Ba2BiI [R-3m] | SCAN+rVV10 | average electron effective mass: 0.37 m_0
Cd2Pd3O8 [R-3m] | r2SCAN | average electron effective mass: 1.30 m_0
InScGe2O7 [C2] | r2SCAN | average electron effective mass: 0.39 m_0
CuC2N3 [Cmcm], +3.6% [001]/[100] shear strain | rev-vdW-DF2 | average electron effective mass: 0.38 m_0
MgMnO(PO4) [Cc] | r2SCAN+U | average electron effective mass: 2.60 m_0
K3NpPu3Te8 [R-3m] | r2SCAN+rVV10 | average electron effective mass: 4.50 m_0
HfPtS4 [C2/m] | rev-vdW-DF2 | average electron effective mass: 0.38 m_0
GdBi2O4I [P4/mmm] | r2SCAN | average electron effective mass: 0.24 m_0
C13H13FN2O3 [P-1] | r2SCAN+rVV10 | average electron effective mass: 30.00 m_0
C6H5BrN2 [P-1], at 1 GPa | rVV10 (remark: doubtful) | average electron effective mass: 3.39 m_0
LiSrBO3 [P21/c] | r2SCAN | average electron effective mass: 0.57 m_0
Mg3Ga2O6 [R3m], on the lattice of Mg3In2O6 | LMBJ | average electron effective mass: 0.42 m_0
LaMnTeO6 [C2/c] | r2SCAN+U | average electron effective mass: 3.60 m_0
BaMgCdBi2 [P3m1] | r2SCAN+rVV10 | average electron effective mass: 0.04 m_0
C13H16N2O6 [P-1] | r2SCAN+rVV10 | average electron effective mass: 14.00 m_0
VS2H [R3m], +3% uniaxial strain along [1-100], other dimensions held | HSE06+D3 (remark: doubtful) | average electron effective mass: 0.99 m_0
Ga2Se3 [C2/m] | r2SCAN+rVV10 | average electron effective mass: 0.32 m_0
Pb2CdO2Cl2 [C2/m], atomically thin sheet, 1-layer | optB88-vdW | average electron effective mass: 0.79 m_0
Li2SbBS4 [Pmn21] | r2SCAN | average electron effective mass: 0.47 m_0
Tl3BaMn2F9 [P-3m1] | r2SCAN+U | average electron effective mass: 0.57 m_0
MgSe2O7 [P-1] | r2SCAN | average electron effective mass: 0.72 m_0
ordered AlAs0.25Sb0.75 [P3m1] | LMBJ | average electron effective mass: 0.17 m_0
Rb2Zn5P4 [Cmcm] | r2SCAN | average electron effective mass: 0.24 m_0
NaLi2NpO4 [Cm] | r2SCAN | average electron effective mass: 5.20 m_0
Rb2K2OsO4 [C2/m] | r2SCAN | average electron effective mass: 9.00 m_0
ordered Ga0.75Al0.25N [Cm] | r2SCAN | average electron effective mass: 0.23 m_0
GeOF2 [C2/m] | r2SCAN+rVV10 | average electron effective mass: 0.52 m_0
Sr3BiGaO6 [P21/c] | r2SCAN | average electron effective mass: 0.99 m_0
Li2NiBr4 [Cmmm] | r2SCAN+U | average electron effective mass: 3.60 m_0
KCl2F [P4/mmm] | r2SCAN | average electron effective mass: 0.57 m_0
HfSiO4 [Cmmm], +2.4% biaxial strain in the (010) plane, other dimensions held | HSE06 | average electron effective mass: 0.48 m_0
anti-Ruddlesden-Popper Sr4Sb2O [I4/mmm] | r2SCAN | average electron effective mass: 0.24 m_0